Task: estimate the DFT-PBE result for hexagonal TaVB4 [P6/mmm].
Answer: unit-cell volume 51.24 Å³ and number of atoms in the cell 6

Q: What does DFT-r2SCAN give for trigonal AlSiO3 [P-31m]?
A: The unit-cell volume (10 atoms) is 107.4 Å³.

Task: estimate the PBE+U result for orthorhombic EuBi2S4 [Pnma].
Answer: unit-cell volume (28 atoms) 741.2 Å³

Task: estimate the DFT-r2SCAN result for monoclinic CeTi2O6 [C2/c].
Answer: unit-cell volume (Z = 4) 423.4 Å³ and volume per atom 11.76 Å³

Task: estimate the r²SCAN+rVV10 result for rhombohedral ThHCl [R-3m].
Answer: unit-cell volume (hexagonal axes) 355.0 Å³ and number of atoms in the cell 18

Q: What does DFT-r2SCAN give for orthorhombic Li2GaAlO4 [C2221]?
A: The unit-cell volume is 344.3 Å³ and the number of formula units Z is 4.

Q: What does r²SCAN-L give for orthorhombic CdSi [Cmcm]?
A: The unit-cell volume (Z = 4) is 181.6 Å³ and the volume per atom is 22.69 Å³.

Task: estimate the DFT-r2SCAN result for antiferrodistortive SrTiO3.
Answer: unit-cell volume 239.7 Å³ and number of formula units Z 4